{"compound": "pyrite-type GeN2 (001)", "system": "film thickness 11.7 Å", "method": "r²SCAN", "computed band gap [eV]": 1.59}